Simulation summary

| Compound | Space group | Functional | Result |
|---|---|---|---|
| In$_2$Sb$_4$S$_8$ClF | Cm, monoclinic | SevenNet-0+D3(BJ) (machine-learned potential) | volume of the unit cell (32 atoms) 730.3 Å³; volume per atom 22.82 Å³ |
| LiKS | P6$_3$/mmc, hexagonal | PET-OMat-S (machine-learned potential) | volume of the unit cell (Z = 2) 139.2 Å³ |